Computed values

stibiopalladinite (Pd$_5$Sb$_2$)
functional: r2SCAN meta-GGA
interband ε2 (3 eV): 9.3
interband ε2 (5 eV): 6.9

Ta$_3$V$_8$Pt [R3m]
functional: r2SCAN meta-GGA
interband ε2 (0.5 eV): 69
interband ε2 (0.75 eV): 55
interband ε2 (1 eV): 48
interband ε2 (1.25 eV): 52
interband ε2 (1.5 eV): 42
interband ε2 (2 eV): 33

BaPtP [P2$_1$3]
functional: r2SCAN meta-GGA
interband ε2 (3 eV): 11
interband ε2 (5 eV): 5.7

Ta$_4$NbW$_5$ [P4/mmm]
functional: r2SCAN meta-GGA
interband ε2 (0.5 eV): 22
interband ε2 (0.75 eV): 20
interband ε2 (1 eV): 21
interband ε2 (1.25 eV): 21
interband ε2 (1.5 eV): 22
interband ε2 (2 eV): 15

Sc$_3$Ni$_4$Ge$_2$Si$_2$ [Immm]
functional: r2SCAN meta-GGA
interband ε2 (3 eV): 15
interband ε2 (5 eV): 8.9

Ag$_2$Al$_3$ [P$\bar{1}$]
functional: r2SCAN meta-GGA
interband ε2 (0.5 eV): 152
interband ε2 (0.75 eV): 78
interband ε2 (1 eV): 56
interband ε2 (1.25 eV): 37
interband ε2 (1.5 eV): 27
interband ε2 (2 eV): 18

Sc$_2$PtGa [P2$_1$/m]
functional: r2SCAN meta-GGA
interband ε2 (3 eV): 10
interband ε2 (5 eV): 10

CaNiSi [C2/m]
functional: r2SCAN meta-GGA
interband ε2 (0.5 eV): 27
interband ε2 (0.75 eV): 29
interband ε2 (1 eV): 24
interband ε2 (1.25 eV): 20
interband ε2 (1.5 eV): 18
interband ε2 (2 eV): 13

Ca$_2$NiPd$_3$Sn$_4$ [P$\bar{4}$m2]
functional: r2SCAN meta-GGA
interband ε2 (0.5 eV): 50
interband ε2 (0.75 eV): 58
interband ε2 (1 eV): 32
interband ε2 (1.25 eV): 25
interband ε2 (1.5 eV): 18
interband ε2 (2 eV): 9.6

MgNiBN [P4/nmm]
functional: r2SCAN meta-GGA
interband ε2 (0.5 eV): 50
interband ε2 (0.75 eV): 18
interband ε2 (1 eV): 6.7
interband ε2 (1.25 eV): 5.3
interband ε2 (1.5 eV): 4.5
interband ε2 (2 eV): 10

Ca$_3$PtZn$_8$ [R$\bar{3}$m]
functional: r2SCAN meta-GGA
interband ε2 (3 eV): 6.0
interband ε2 (5 eV): 5.7

Ca$_2$NiRh$_3$Ga$_4$ [P$\bar{4}$m2]
functional: r2SCAN meta-GGA
interband ε2 (0.5 eV): 73
interband ε2 (0.75 eV): 77
interband ε2 (1 eV): 44
interband ε2 (1.25 eV): 34
interband ε2 (1.5 eV): 26
interband ε2 (2 eV): 15

Y$_2$FePdC [P4/mmm]
functional: r2SCAN meta-GGA
interband ε2 (0.5 eV): 30
interband ε2 (0.75 eV): 26
interband ε2 (1 eV): 22
interband ε2 (1.25 eV): 18
interband ε2 (1.5 eV): 17
interband ε2 (2 eV): 16

Sr$_2$Ag$_3$Ga$_2$ [Cmcm]
functional: r2SCAN meta-GGA
interband ε2 (3 eV): 7.6
interband ε2 (5 eV): 3.5

PrZn$_5$ [P6/mmm]
functional: r2SCAN meta-GGA
interband ε2 (0.5 eV): 56
interband ε2 (0.75 eV): 29
interband ε2 (1 eV): 30
interband ε2 (1.25 eV): 28
interband ε2 (1.5 eV): 21
interband ε2 (2 eV): 25

Nb$_2$Co$_2$Ga [P4/mbm]
functional: r2SCAN meta-GGA
interband ε2 (0.5 eV): 70
interband ε2 (0.75 eV): 50
interband ε2 (1 eV): 36
interband ε2 (1.25 eV): 33
interband ε2 (1.5 eV): 35
interband ε2 (2 eV): 35

Zr2RuIr3Si4 [P-4m2]
functional: r2SCAN meta-GGA
interband ε2 (0.5 eV): 38
interband ε2 (0.75 eV): 34
interband ε2 (1 eV): 30
interband ε2 (1.25 eV): 21
interband ε2 (1.5 eV): 16
interband ε2 (2 eV): 15

Ir2AgZn9 [P4/mmm]
functional: r2SCAN meta-GGA
interband ε2 (3 eV): 11
interband ε2 (5 eV): 7.2

Ag3Au4Ga [I4/mmm]
functional: r2SCAN meta-GGA
interband ε2 (3 eV): 7.5
interband ε2 (5 eV): 4.1

DyCoC$_2$ [Amm2]
functional: r2SCAN meta-GGA
interband ε2 (3 eV): 12
interband ε2 (5 eV): 6.0

Mg$_8$Cu$_2$Au [C2/m]
functional: r2SCAN meta-GGA
interband ε2 (3 eV): 5.6
interband ε2 (5 eV): 1.7

La2Ir3CuGa4 [P-4m2]
functional: r2SCAN meta-GGA
interband ε2 (0.5 eV): 66
interband ε2 (0.75 eV): 44
interband ε2 (1 eV): 31
interband ε2 (1.25 eV): 27
interband ε2 (1.5 eV): 24
interband ε2 (2 eV): 17

Zr$_9$In$_2$Sn [P4/mmm]
functional: r2SCAN meta-GGA
interband ε2 (0.5 eV): 79
interband ε2 (0.75 eV): 64
interband ε2 (1 eV): 47
interband ε2 (1.25 eV): 37
interband ε2 (1.5 eV): 29
interband ε2 (2 eV): 20

Ba2CaPt4Ga3 [P-4m2]
functional: r2SCAN meta-GGA
interband ε2 (3 eV): 9.0
interband ε2 (5 eV): 5.9

Ba$_4$CaAl$_5$Sn [P$\bar{6}$m2]
functional: r2SCAN meta-GGA
interband ε2 (3 eV): 14
interband ε2 (5 eV): 4.5

Ni$_3$Cu [Pmmm]
functional: r2SCAN meta-GGA
interband ε2 (0.5 eV): 93
interband ε2 (0.75 eV): 55
interband ε2 (1 eV): 36
interband ε2 (1.25 eV): 30
interband ε2 (1.5 eV): 26
interband ε2 (2 eV): 16

WMnRuGa [F$\bar{4}$3m]
functional: r2SCAN meta-GGA
interband ε2 (0.5 eV): 0.25
interband ε2 (0.75 eV): 0.53
interband ε2 (1 eV): 3.7
interband ε2 (1.25 eV): 11
interband ε2 (1.5 eV): 22
interband ε2 (2 eV): 36

Mg$_5$Au$_2$ [Ibam]
functional: r2SCAN meta-GGA
interband ε2 (0.5 eV): 65
interband ε2 (0.75 eV): 37
interband ε2 (1 eV): 24
interband ε2 (1.25 eV): 21
interband ε2 (1.5 eV): 19
interband ε2 (2 eV): 18

CaCu5-type LaCu$_5$ [P6/mmm]
functional: r2SCAN meta-GGA
interband ε2 (0.5 eV): 82
interband ε2 (0.75 eV): 68
interband ε2 (1 eV): 37
interband ε2 (1.25 eV): 22
interband ε2 (1.5 eV): 15
interband ε2 (2 eV): 8.2

Na$_4$MgIn$_3$ [P$\bar{4}$m2]
functional: r2SCAN meta-GGA
interband ε2 (3 eV): 10
interband ε2 (5 eV): 1.6

Y$_3$ZnIn$_2$ [P$\bar{3}$m1]
functional: r2SCAN meta-GGA
interband ε2 (0.5 eV): 13
interband ε2 (0.75 eV): 9.8
interband ε2 (1 eV): 26
interband ε2 (1.25 eV): 31
interband ε2 (1.5 eV): 35
interband ε2 (2 eV): 24

CaFe2Al [Pmma]
functional: r2SCAN meta-GGA
interband ε2 (0.5 eV): 54
interband ε2 (0.75 eV): 40
interband ε2 (1 eV): 33
interband ε2 (1.25 eV): 23
interband ε2 (1.5 eV): 18
interband ε2 (2 eV): 16